Calculated properties

According to DFT (r2SCAN), MnYbSb₂ [#129] has a stiffness coefficient c11 of 99.6 GPa, a stiffness coefficient c12 of 35.8 GPa, a stiffness coefficient c13 of 22.6 GPa, a stiffness coefficient c33 of 64.6 GPa, a stiffness coefficient c44 of 31.5 GPa and a stiffness coefficient c66 of 44.9 GPa.
According to DFT (r2SCAN), CoMgSc [#63] has a stiffness coefficient c11 of 98.8 GPa, a stiffness coefficient c12 of 32.5 GPa, a stiffness coefficient c13 of 58.8 GPa, a stiffness coefficient c22 of 84.4 GPa, a stiffness coefficient c23 of 46.8 GPa and a stiffness coefficient c33 of 94.0 GPa.
According to DFT (r2SCAN), LaAgSi2 [Cmcm] has a stiffness coefficient c11 of 154 GPa, a stiffness coefficient c12 of 66.3 GPa, a stiffness coefficient c13 of 48.6 GPa, a stiffness coefficient c22 of 173 GPa, a stiffness coefficient c23 of 65.8 GPa and a stiffness coefficient c33 of 150 GPa.
According to r²SCAN+rVV10, PtSeS [#12] has a stiffness coefficient c11 of 34.8 GPa, a stiffness coefficient c12 of 15.6 GPa, a stiffness coefficient c13 of 20.1 GPa, a stiffness coefficient c22 of 159 GPa, a stiffness coefficient c23 of 51.0 GPa and a stiffness coefficient c33 of 154 GPa.
According to DFT (r2SCAN), VPt12Al3 [P4/mmm] has a stiffness coefficient c11 of 356 GPa, a stiffness coefficient c12 of 196 GPa, a stiffness coefficient c13 of 198 GPa, a stiffness coefficient c33 of 354 GPa, a stiffness coefficient c44 of 116 GPa and a stiffness coefficient c66 of 118 GPa.
According to r²SCAN+rVV10, CH6N6O5 [P-1] has a stiffness coefficient c44 of 6.1 GPa, a stiffness coefficient c55 of 20.8 GPa, a stiffness coefficient c66 of 8.1 GPa, a stiffness coefficient c14 of 0.3 GPa, a stiffness coefficient c15 of -14.4 GPa and a stiffness coefficient c16 of 4.8 GPa.
At the r²SCAN+rVV10 level, Cu₂PS₅ [#1] shows a stiffness coefficient c11 of 53.4 GPa, a stiffness coefficient c12 of 20.6 GPa, a stiffness coefficient c13 of 24.0 GPa, a stiffness coefficient c22 of 64.8 GPa, a stiffness coefficient c23 of 15.1 GPa and a stiffness coefficient c33 of 77.2 GPa.
At the DFT (r2SCAN) level, Al₅Pd₄Y₂ [#69] shows a stiffness coefficient c11 of 209 GPa, a stiffness coefficient c12 of 66.5 GPa, a stiffness coefficient c13 of 78.8 GPa, a stiffness coefficient c22 of 179 GPa, a stiffness coefficient c23 of 79.0 GPa and a stiffness coefficient c33 of 194 GPa.